Calculations on MnFe4B2P (space group I4/mcm) with r²SCAN yield a permittivity at 633 nm (ε2) of 20.
With r²SCAN, we obtain for Hf6P2S (space group C2/m) a permittivity at 633 nm (ε1) of 1.3 and a permittivity at 633 nm (ε2) of 20.
Calculations on D03 YMg3 with r²SCAN yield a permittivity at 633 nm (ε1) of -2.5 and a permittivity at 633 nm (ε2) of 20.
Calculations on Ba2SnGe (space group P21/m) with r²SCAN yield a permittivity at 633 nm (ε1) of 10 and a permittivity at 633 nm (ε2) of 15.
Calculations on La3CuZn2 (space group P4/mmm) with r²SCAN yield a permittivity at 633 nm (ε1) of -4.2 and a permittivity at 633 nm (ε2) of 21.
With r²SCAN, we obtain for W2Rh2Pt (space group C2/c) a permittivity at 633 nm (ε1) of 3.6 and a permittivity at 633 nm (ε2) of 35.
Calculations on SnTe2 (space group P63mc) with r2SCAN+rVV10 yield a permittivity at 633 nm (ε1) of -0.02 and a permittivity at 633 nm (ε2) of 11.
With r²SCAN, we obtain for CoB (space group I41/amd) a permittivity at 633 nm (ε1) of 1.5 and a permittivity at 633 nm (ε2) of 33.
Calculations on VFeRuIr (space group Pmmm) with r²SCAN yield a permittivity at 633 nm (ε1) of 1.2 and a permittivity at 633 nm (ε2) of 42.
Calculations on CrMn5Fe2 (space group I4/mmm) with r²SCAN yield a permittivity at 633 nm (ε1) of -0.94 and a permittivity at 633 nm (ε2) of 32.
With r2SCAN+rVV10, we obtain for Ag5Br6 (space group C2/m) a permittivity at 633 nm (ε1) of 3.0 and a permittivity at 633 nm (ε2) of 0.11.
Calculations on Ca2LaN (space group P4/nmm) with r2SCAN+rVV10 yield a permittivity at 633 nm (ε1) of -6.3 and a permittivity at 633 nm (ε2) of 5.0.
With r²SCAN, we obtain for BiSc5Se4 (space group Immm) a permittivity at 633 nm (ε1) of 1.1 and a permittivity at 633 nm (ε2) of 4.9.
Calculations on Ni3Ga7 (space group Im-3m) with r²SCAN yield a permittivity at 633 nm (ε1) of 3.2 and a permittivity at 633 nm (ε2) of 29.
With r²SCAN, we obtain for ordered Sr0.5Ca0.5Pt5 (space group Pmmm) a permittivity at 633 nm (ε1) of -9.7 and a permittivity at 633 nm (ε2) of 21.
With r²SCAN, we obtain for BaPd3Ge (space group Imma) a permittivity at 633 nm (ε1) of 2.0 and a permittivity at 633 nm (ε2) of 17.
With r²SCAN, we obtain for ScPt3 (space group P63/mmc) a permittivity at 633 nm (ε1) of 15 and a permittivity at 633 nm (ε2) of 22.
Calculations on Ni2CuGa (space group P4/mmm) with r²SCAN yield a permittivity at 633 nm (ε1) of -8.1 and a permittivity at 633 nm (ε2) of 18.
With r²SCAN, we obtain for SrZn7Al5 (space group Imm2) a permittivity at 633 nm (ε1) of -26 and a permittivity at 633 nm (ε2) of 34.
With r²SCAN, we obtain for Mg4InSn4 (space group I4/m) a permittivity at 633 nm (ε1) of -31 and a permittivity at 633 nm (ε2) of 20.
Calculations on Zr4AlSi (space group I422) with r²SCAN yield a permittivity at 633 nm (ε1) of 2.0 and a permittivity at 633 nm (ε2) of 18.
Calculations on rhombohedral Dy2Zn17 with r²SCAN yield a permittivity at 633 nm (ε1) of -0.18 and a permittivity at 633 nm (ε2) of 28.
Calculations on Ag2Au2In (space group C2/m) with r²SCAN yield a permittivity at 633 nm (ε1) of -16 and a permittivity at 633 nm (ε2) of 11.
Calculations on Y2ScAs3 (space group P-3m1) with r²SCAN yield a permittivity at 633 nm (ε1) of 8.5 and a permittivity at 633 nm (ε2) of 11.
Calculations on Mg3Al4 (space group R-3m) with r²SCAN yield a permittivity at 633 nm (ε1) of -39 and a permittivity at 633 nm (ε2) of 31.
With r²SCAN, we obtain for Ta4AuC2P (space group P-6m2) a permittivity at 633 nm (ε1) of -0.21 and a permittivity at 633 nm (ε2) of 21.
Calculations on MgAgAu6 (space group P-6m2) with r²SCAN yield a permittivity at 633 nm (ε1) of -17 and a permittivity at 633 nm (ε2) of 6.4.
Calculations on Ca2LaNi (space group Amm2) with r²SCAN yield a permittivity at 633 nm (ε1) of -4.9 and a permittivity at 633 nm (ε2) of 12.
With r²SCAN, we obtain for Ta5W4Cu (space group P4/mmm) a permittivity at 633 nm (ε1) of -1.9 and a permittivity at 633 nm (ε2) of 20.
Calculations on Mg8NiIn2 (space group Immm) with r²SCAN yield a permittivity at 633 nm (ε1) of -21 and a permittivity at 633 nm (ε2) of 36.
With r²SCAN, we obtain for LaCu4Si2 (space group Cmmm) a permittivity at 633 nm (ε1) of 0.14 and a permittivity at 633 nm (ε2) of 14.
With r²SCAN, we obtain for W2Ni6Ru (space group C2/m) a permittivity at 633 nm (ε1) of 1.7 and a permittivity at 633 nm (ε2) of 39.